With r2SCAN+SOC, we obtain for electrons in MgSnF4 (space group P-1) a Seebeck coefficient α for a doping density of 1e+18/cm³ at 900 K of -786 μV/K, a Seebeck coefficient α for a doping density of 1e+19/cm³ at 900 K of -588 μV/K, a Seebeck coefficient α for a doping density of 1e+20/cm³ at 900 K of -390 μV/K and a Seebeck coefficient α for a doping density of 1e+21/cm³ at 900 K of -193 μV/K. Calculations on p-type conduction in palmierite-type Sr3P2O8 with HSE06+SOC yield a Seebeck coefficient α for a doping density of 1e+18/cm³ at 900 K of 830 μV/K, a Seebeck coefficient α for a doping density of 1e+19/cm³ at 900 K of 632 μV/K, a Seebeck coefficient α for a doping density of 1e+20/cm³ at 900 K of 434 μV/K and a Seebeck coefficient α for a doping density of 1e+21/cm³ at 900 K of 239 μV/K. Calculations on free carriers (electrons) in HgAg2GeSe2S2 (space group Fmm2) with HSE06+SOC yield a Seebeck coefficient α for a doping density of 1e+18/cm³ at 900 K of -359 μV/K, a Seebeck coefficient α for a doping density of 1e+19/cm³ at 900 K of -191 μV/K and a Seebeck coefficient α for a doping density of 1e+20/cm³ at 900 K of -75 μV/K. With r2SCAN+SOC, we obtain for p-type conduction in ZnAgPO4 (space group P2_1/c) (remark: The holes are so heavy that they may hop rather than move in bands, which the calculation assumes) a Seebeck coefficient α for a doping density of 1e+18/cm³ at 900 K of 828 μV/K, a Seebeck coefficient α for a doping density of 1e+19/cm³ at 900 K of 629 μV/K, a Seebeck coefficient α for a doping density of 1e+20/cm³ at 900 K of 431 μV/K and a Seebeck coefficient α for a doping density of 1e+21/cm³ at 900 K of 231 μV/K. Calculations on electrons in SrGaAsO (space group P63mc) with r2SCAN+SOC yield a Seebeck coefficient α for a doping density of 1e+18/cm³ at 900 K of -522 μV/K, a Seebeck coefficient α for a doping density of 1e+19/cm³ at 900 K of -328 μV/K and a Seebeck coefficient α for a doping density of 1e+20/cm³ at 900 K of -162 μV/K. With HSE06+SOC, we obtain for electrons in Al4SiO8 (space group C2/m) a Seebeck coefficient α for a doping density of 1e+18/cm³ at 900 K of -522 μV/K, a Seebeck coefficient α for a doping density of 1e+19/cm³ at 900 K of -326 μV/K and a Seebeck coefficient α for a doping density of 1e+20/cm³ at 900 K of -146 μV/K. With HSE06+SOC, we obtain for free carriers (electrons) in WBi2O6 (space group P4_2/mnm) a Seebeck coefficient α for a doping density of 1e+18/cm³ at 900 K of -639 μV/K, a Seebeck coefficient α for a doping density of 1e+19/cm³ at 900 K of -442 μV/K, a Seebeck coefficient α for a doping density of 1e+20/cm³ at 900 K of -251 μV/K and a Seebeck coefficient α for a doping density of 1e+21/cm³ at 900 K of -105 μV/K. Calculations on free carriers (electrons) in AlMgY3S7 (space group P6_3) with HSE06+SOC yield a Seebeck coefficient α for a doping density of 1e+18/cm³ at 900 K of -746 μV/K, a Seebeck coefficient α for a doping density of 1e+19/cm³ at 900 K of -548 μV/K, a Seebeck coefficient α for a doping density of 1e+20/cm³ at 900 K of -349 μV/K and a Seebeck coefficient α for a doping density of 1e+21/cm³ at 900 K of -150 μV/K. Calculations on holes in Ruddlesden-Popper Sr2TiO4 (space group I4/mmm) with r2SCAN+SOC yield a Seebeck coefficient α for a doping density of 1e+18/cm³ at 900 K of 853 μV/K, a Seebeck coefficient α for a doping density of 1e+19/cm³ at 900 K of 655 μV/K, a Seebeck coefficient α for a doping density of 1e+20/cm³ at 900 K of 457 μV/K and a Seebeck coefficient α for a doping density of 1e+21/cm³ at 900 K of 265 μV/K. With r2SCAN+SOC, we obtain for electrons in MgH4C4O6 (space group C2/c) a Seebeck coefficient α for a doping density of 1e+18/cm³ at 900 K of -791 μV/K, a Seebeck coefficient α for a doping density of 1e+19/cm³ at 900 K of -592 μV/K, a Seebeck coefficient α for a doping density of 1e+20/cm³ at 900 K of -394 μV/K and a Seebeck coefficient α for a doping density of 1e+21/cm³ at 900 K of -193 μV/K. With r2SCAN+SOC, we obtain for holes in Na2B12H12 (space group P21/c) (remark: The holes are so heavy that they may hop rather than move in bands, which the calculation assumes) a Seebeck coefficient α for a doping density of 1e+18/cm³ at 900 K of 884 μV/K, a Seebeck coefficient α for a doping density of 1e+19/cm³ at 900 K of 686 μV/K, a Seebeck coefficient α for a doping density of 1e+20/cm³ at 900 K of 488 μV/K and a Seebeck coefficient α for a doping density of 1e+21/cm³ at 900 K of 289 μV/K. With HSE06+SOC, we obtain for free carriers (electrons) in langasite-type TaGa3Ba3Si2O14 a Seebeck coefficient α for a doping density of 1e+18/cm³ at 900 K of -617 μV/K, a Seebeck coefficient α for a doping density of 1e+19/cm³ at 900 K of -420 μV/K, a Seebeck coefficient α for a doping density of 1e+20/cm³ at 900 K of -232 μV/K and a Seebeck coefficient α for a doping density of 1e+21/cm³ at 900 K of -84 μV/K. With HSE06+SOC, we obtain for p-type conduction in beta-PtO2 (space group Pnnm) a Seebeck coefficient α for a doping density of 1e+18/cm³ at 900 K of 861 μV/K, a Seebeck coefficient α for a doping density of 1e+19/cm³ at 900 K of 663 μV/K, a Seebeck coefficient α for a doping density of 1e+20/cm³ at 900 K of 465 μV/K and a Seebeck coefficient α for a doping density of 1e+21/cm³ at 900 K of 268 μV/K. Calculations on electrons in beta-FeP4 (space group C2/c) with r2SCAN+SOC (remark: The undoped crystal's own electrons and holes change the coefficient by 10 μV/K or more up to 10¹⁸ per cm³ at 900 K, and the second set's often at heavier doping and lower temperature too. Those values hang on the gap, and on giving electrons and holes the same relaxation time. r2SCAN usually makes a gap too narrow) yield a Seebeck coefficient α for a doping density of 1e+18/cm³ at 900 K of -555 μV/K, a Seebeck coefficient α for a doping density of 1e+19/cm³ at 900 K of -579 μV/K, a Seebeck coefficient α for a doping density of 1e+20/cm³ at 900 K of -386 μV/K and a Seebeck coefficient α for a doping density of 1e+21/cm³ at 900 K of -199 μV/K. With r2SCAN+SOC, we obtain for p-type conduction in ErSCl (space group Pmmn) a Seebeck coefficient α for a doping density of 1e+18/cm³ at 900 K of 688 μV/K, a Seebeck coefficient α for a doping density of 1e+19/cm³ at 900 K of 490 μV/K, a Seebeck coefficient α for a doping density of 1e+20/cm³ at 900 K of 296 μV/K and a Seebeck coefficient α for a doping density of 1e+21/cm³ at 900 K of 130 μV/K. Calculations on holes in Th2N2S (space group P-3m1) with r2SCAN+SOC yield a Seebeck coefficient α for a doping density of 1e+18/cm³ at 900 K of 734 μV/K, a Seebeck coefficient α for a doping density of 1e+19/cm³ at 900 K of 536 μV/K, a Seebeck coefficient α for a doping density of 1e+20/cm³ at 900 K of 337 μV/K and a Seebeck coefficient α for a doping density of 1e+21/cm³ at 900 K of 141 μV/K. With HSE, we obtain for free carriers (electrons) in trigonal DyH3 a Seebeck coefficient α for a doping density of 1e+18/cm³ at 900 K of 6 μV/K, a Seebeck coefficient α for a doping density of 1e+19/cm³ at 900 K of -139 μV/K and a Seebeck coefficient α for a doping density of 1e+20/cm³ at 900 K of -143 μV/K. Calculations on free carriers (electrons) in Y3LaO6 (space group Ia-3) with HSE06+SOC yield a Seebeck coefficient α for a doping density of 1e+18/cm³ at 900 K of -597 μV/K, a Seebeck coefficient α for a doping density of 1e+19/cm³ at 900 K of -401 μV/K, a Seebeck coefficient α for a doping density of 1e+20/cm³ at 900 K of -219 μV/K and a Seebeck coefficient α for a doping density of 1e+21/cm³ at 900 K of -96 μV/K. With HSE06+SOC, we obtain for electrons in post-perovskite MgGeO3 (space group Cmcm) a Seebeck coefficient α for a doping density of 1e+18/cm³ at 900 K of -488 μV/K, a Seebeck coefficient α for a doping density of 1e+19/cm³ at 900 K of -293 μV/K and a Seebeck coefficient α for a doping density of 1e+20/cm³ at 900 K of -121 μV/K. Calculations on free carriers (electrons) in AlInS3 (space group Cmc2_1) with HSE06+SOC yield a Seebeck coefficient α for a doping density of 1e+18/cm³ at 900 K of -646 μV/K, a Seebeck coefficient α for a doping density of 1e+19/cm³ at 900 K of -449 μV/K, a Seebeck coefficient α for a doping density of 1e+20/cm³ at 900 K of -259 μV/K and a Seebeck coefficient α for a doping density of 1e+21/cm³ at 900 K of -116 μV/K. With HSE06+SOC, we obtain for free carriers (electrons) in InSe2 (space group C2/m) a Seebeck coefficient α for a doping density of 1e+18/cm³ at 900 K of -463 μV/K, a Seebeck coefficient α for a doping density of 1e+19/cm³ at 900 K of -310 μV/K, a Seebeck coefficient α for a doping density of 1e+20/cm³ at 900 K of -184 μV/K and a Seebeck coefficient α for a doping density of 1e+21/cm³ at 900 K of -100 μV/K. Calculations on p-type conduction in Pt3CaO6 (space group Cmmm) with HSE06+SOC yield a Seebeck coefficient α for a doping density of 1e+18/cm³ at 900 K of 509 μV/K, a Seebeck coefficient α for a doping density of 1e+19/cm³ at 900 K of 523 μV/K, a Seebeck coefficient α for a doping density of 1e+20/cm³ at 900 K of 329 μV/K and a Seebeck coefficient α for a doping density of 1e+21/cm³ at 900 K of 119 μV/K. Calculations on p-type conduction in AlHg2AgTe4 (space group I-42m) with r2SCAN+SOC (remark: The undoped crystal's own electrons and holes change the coefficient by 10 μV/K or more up to 10¹⁸ per cm³ at 600 K and up to 10¹⁹ at 900 K, and the second set's often at heavier doping and lower temperature too. Those values, of which some even have their sign reversed, hang on the gap, and on giving electrons and holes the same relaxation time. r2SCAN usually makes a gap too narrow. HSE06 gives these bands a gap of 0.74 eV) yield a Seebeck coefficient α for a doping density of 1e+18/cm³ at 900 K of -116 μV/K, a Seebeck coefficient α for a doping density of 1e+19/cm³ at 900 K of 291 μV/K, a Seebeck coefficient α for a doping density of 1e+20/cm³ at 900 K of 244 μV/K and a Seebeck coefficient α for a doping density of 1e+21/cm³ at 900 K of 96 μV/K. With r2SCAN+SOC, we obtain for free carriers (electrons) in beta-VAgO3 (space group Cm) a Seebeck coefficient α for a doping density of 1e+18/cm³ at 900 K of -819 μV/K, a Seebeck coefficient α for a doping density of 1e+19/cm³ at 900 K of -622 μV/K, a Seebeck coefficient α for a doping density of 1e+20/cm³ at 900 K of -424 μV/K and a Seebeck coefficient α for a doping density of 1e+21/cm³ at 900 K of -227 μV/K.